Simulation summary

We ran r²SCAN on BaBr6K2 (P4/mmm) and found that its volume of the unit cell is 310.1 Å³ and its number of formula units Z is 1.